Computed values

Crystal  Symmetry  Case  Functional  Theoretical E_gap [eV]
Al3 Pt2  No. 164  -0.5% uniaxial strain parallel to [0001]  GGA-PBEsol  0.0